When Mg2AlO2(BO3) [Pbam] (at 300 kelvin) is calculated with DFT (r2SCAN), the median heat-carrier speed in the least thermally conductive direction is 4.1 km/s and the median lifetime of heat-carrying phonons along the direction of lowest thermal conductivity is 6.9 ps. We ran r2SCAN+U+rVV10 on C3H3MnNaO6 [P213] and found that its Mn 3d electron count per atom (filled states) is 5.2, its barycentre of the filled part of the Mn 3d band referenced to the valence band edge Ev is -1.98 eV, its H 1s electron count per atom (filled states) is 0.8, its barycentre of the filled part of the H 1s band referenced to the valence band edge Ev is -6.48 eV, its C 2p electron count per atom (filled states) is 2.0 and its barycentre of the filled part of the C 2p band referenced to the valence band edge Ev is -7.01 eV. We ran hybrid DFT (HSE06) on V2Sn [Cmcm] (lattice fixed to that of V2Al) and found that its mean density of states in a window of roughly ±0.2 eV centred on EF is 0.400 states/eV per atom. When Tb2Rh9B6 [P6/mmm] is calculated with DFT (r2SCAN), the shear strain at maximum shear stress is 18 % and the peak shear stress of the perfect crystal on (001) along the a axis is 13.2 GPa. When BaZnSbF7 [P21/c] is calculated with DFT (r2SCAN), the b-axis hole effective mass is 2.1 m_e, the hole effective mass at 26° from the a axis is 2.4 m_e and the hole effective mass along [101] is 15 m_e. We ran r2SCAN+rVV10 on NaTlBr3 [C2/c] and found that its Tl 6s electron count per atom (filled states) is 1.5, its barycentre of the filled part of the Tl 6s band referenced to the valence band edge Ev is -4.35 eV, its Tl 6p electron count per atom (filled states) is 1.1, its Br 4p electron count per atom (filled states) is 5.4 and its barycentre of the filled part of the Br 4p band referenced to the valence band edge Ev is -1.60 eV. We ran rVV10 on W3Mo2S5Se5 [Cm] and found that its computed lowest direct bandgap is 1.398 eV. When CaLaCu2As2 [P-3m1] is calculated with DFT (r2SCAN), the frequency of the lowest Γ-point optical mode (negative values denote imaginary frequencies) is 88.51 1/cm. We ran DFT (r2SCAN) on Ag2Co2US6 [C2/m] and found that its enthalpy of formation is -0.7 eV atom⁻¹. When KZnSb [P63/mmc] is calculated with r2SCAN+rVV10, the electron DOS effective mass is 0.19 m_e, the effective density of states in the conduction band at 300 K is 2.1e+18 cm⁻³, the energy offset of the second conduction band from the first is 0.00 eV, the effective mass of a hole (m*h) is 0.34 m_e, the density-of-states mass md* for holes is 0.88 m_e and the effective valence band density of states (300 K) is 2.1e+19 cm⁻³. When CuPdAsSe2 [Cmc21] is calculated with DFT (r2SCAN), the compression modulus is 92 GPa. We ran DFT (r2SCAN) on CaRh3O6 [P21/m] and found that its Vzz at the Ca nucleus is -1.09 ×10²¹ V/m², its Ca-site field-gradient asymmetry parameter is 0.71, its Ca quadrupolar coupling magnitude is 1.08 MHz and its highest ν_NQR(Ca) is 0.219 MHz.